Computed values

Crystal  Symmetry  Theory  Result
AgBaBr<sub>5</sub>Cu  C2/c  r²SCAN+U+rVV10  NN Cu–Br separation 2.41 Å; NN Ag–Br separation 2.57 Å; NN Ba–Br separation 3.28 Å
Hf<sub>3</sub>O<sub>8</sub>Sn  P2  DFT (r2SCAN)  NN Hf–O separation 2.02 Å; NN Sn–O separation 2.03 Å
Al<sub>3</sub>CrO<sub>8</sub>Zn<sub>2</sub>  R-3m  r²SCAN+U  NN Al–O separation 1.91 Å; NN Zn–O separation 1.95 Å; NN Cr–O separation 1.98 Å
CdCl<sub>5</sub>InSn  C2/c  r²SCAN+rVV10  NN Cd–Cl separation 2.48 Å; NN Sn–Cl separation 2.75 Å; NN In–Cl separation 2.91 Å
O<sub>3</sub>VZn  P-1  r²SCAN+U  NN V–O separation 1.76 Å
AlCe<sub>3</sub>S<sub>6</sub>  Cmc2<sub>1</sub>  DFT (r2SCAN)  NN Al–S separation 2.26 Å; NN Ce–S separation 2.77 Å
AuBaInPd  R3m  DFT (r2SCAN)  NN Pd–In separation 2.75 Å; NN Au–In separation 2.82 Å; NN Ba–Pd separation 3.25 Å
BaGaPd  Pbcm  DFT (r2SCAN)  NN Pd–Ga separation 2.62 Å; NN Ba–Pd separation 3.12 Å